1. cubic perovskite SrSiO3, (211) slab, terminated by a half layer of O over SrSiO, from the bulk band edges: DFT (r2SCAN) surface electron affinity (EA) 2.52 eV
2. Mn3O5 (P-1): hybrid DFT (HSE06) calculated minimum direct energy gap 0.22 eV
3. YBiHf2O8 (Fmm2): DD-r²SCANH with spin-orbit coupling DD-r²SCANH Eg(min. direct) − Eg(fundamental) 0.14 eV
4. HfSn4S4Se6 (P3m1): r²SCAN+D3(BJ) hole effective mass mh* harmonically averaged over directions 0.586 m₀, median energy of optical transitions 4.992 eV